We ran SevenNet-0 (machine-learned potential) on Ta2CN (P-6m2) and found that its unit-cell volume is 45.38 Å³ and its number of atoms in the cell is 4.